DFT results

Q: What does r2SCAN+rVV10 give for AgInSnS4 (Imma)?
A: The conventional cell volume is 625.2 Å³ and the number of formula units Z is 4.

Task: estimate the DFT-HSE06 result for tetragonal Ca₃Ag₂Ga (P4/mmm).
Answer: conventional cell volume 155.2 Å³, number of atoms in the cell 6 and volume per atom 25.87 Å³

Task: estimate the DFT-PBEsol result for tetragonal NpS₂ (P4/nmm).
Answer: conventional cell volume 110.9 Å³ and number of atoms in the cell 6

Task: estimate the rev-vdW-DF2 result for trigonal SrB₂F₈ (P3̄m1).
Answer: conventional cell volume 142.5 Å³ and number of atoms in the cell 11

Task: estimate the r2SCAN+rVV10 result for trigonal Ba₃Bi₂ (P3̄m1).
Answer: conventional cell volume (Z = 1) 229.8 Å³

Q: What does DFT-PBEsol give for tetragonal PbZn₄S₅ (I4̄m2)?
A: The conventional cell volume (20 atoms) is 431.6 Å³ and the volume per atom is 21.58 Å³.

Task: estimate the PET-OMat-S (machine-learned potential) result for U2CoS5 (C2/c).
Answer: conventional cell volume 598.1 Å³, number of atoms in the cell 32 and volume per atom 18.69 Å³

Q: What does r2SCAN+rVV10 give for monoclinic Ge₂S₃Se (Pm)?
A: The conventional cell volume is 123.8 Å³ and the number of formula units Z is 1.

Q: What does DFT-r2SCAN give for La2ZnSn (Pmm2) (remark: doubtful: two programs disagree under PBEsol)?
A: The conventional cell volume (4 atoms) is 115.6 Å³.

Task: estimate the rev-vdW-DF2 result for rhombohedral TiSn₂S₆ (R3̄).
Answer: conventional cell volume (hexagonal axes) 593.0 Å³ and number of formula units Z 3

Q: What does DFT-PBEsol give for Ba2CdB2O6 (C2/m)?
A: The conventional cell volume (22 atoms) is 294.4 Å³.

Q: What does PET-MAD-S 1.6 (machine-learned potential) give for monoclinic Ag₅InF₈ (C2/m) (remark: doubtful: it relaxed to a cell whose proportions differ from the given one's by over 8%)?
A: The conventional cell volume is 435.4 Å³, the number of atoms in the cell is 28 and the volume per atom is 15.55 Å³.

Q: What does DFT-r2SCAN give for tetragonal In₄Ga₃AlAs₈ (P4̄m2)?
A: The conventional cell volume is 408.2 Å³, the number of formula units Z is 1 and the volume per atom is 25.51 Å³.

Task: estimate the DFT-r2SCAN result for monoclinic Ti₆Si₂BC (C2/m).
Answer: conventional cell volume 277.8 Å³ and number of atoms in the cell 20

Task: estimate the DFT-r2SCAN result for Ca3ScAlSb4 (P41).
Answer: conventional cell volume (36 atoms) 1057 Å³

Task: estimate the r2SCAN+SOC result for trigonal Ta₄Nb₂C₃ (P31m).
Answer: conventional cell volume (9 atoms) 125.0 Å³ and volume per atom 13.89 Å³